DFT results

Task: estimate the r²SCAN result for Ag(BF4)3 [R3c].
Answer: Curie temperature 13 K, mean field temperature 17 K, Curie Weiss temperature 17 K, magnon bandwidth 8.6 meV, spin wave stiffness 28 meV Å² and exchange stiffness 0.10 pJ/m

Task: estimate the r²SCAN result for UHf3N4 [R-3m].
Answer: shear modulus 157 GPa and Young's modulus 390 GPa

Q: What does r2SCAN+rVV10 give for Ag(NO3)2 (silver(II) nitrate) [P21/c]?
A: The exfoliation energy is 23.0 meV/Å², the exfoliation energy is 67 meV/atom, the layer ionisation energy is 7.46 eV and the layer electron affinity is 7.00 eV.

Q: What does r²SCAN give for PtCu2Zn3 [P-3m1]?
A: The calculated band gap with spin-orbit coupling is 0.00 eV.